Computed values

According to HSE06, Li2AgIn2AlTe6 (space group I-42d) has a calculated energy band gap of 2.1 eV. According to r2SCAN+rVV10, monoclinic AgHg2Br5 (space group No. 8) has a ⟨q_Bader⟩(Ag) of 0.54 e, a ⟨q_Bader⟩(Hg) of 0.74 e and a ⟨q_Bader⟩(Br) of -0.40 e. At the PBEsol level, Au substituting for Mg in CaMgAg4 (space group F-43m) (1 in 4) shows a D(E) averaged from about 0.4 eV below to about 0.4 eV above EF of 0.463 states/eV per atom. According to r2SCAN, monoclinic Cu5ZnGe (space group No. 15) has a Cu 3d electron count per atom (filled states) of 9.8, an occupied Cu 3d band centre relative to EF of -3.27 eV, a Zn 3d electron count per atom (filled states) of 10, an occupied Zn 3d band centre relative to EF of -7.56 eV, a Ge 4s electron count per atom (filled states) of 1.6 and an occupied Ge 4s band centre relative to EF of -9.02 eV.